PET-OMAD-S (machine-learned potential) run on SrGe4Se2S3 (space group Immm, orthorhombic) finished: unit-cell volume (20 atoms) = 434.9 Å³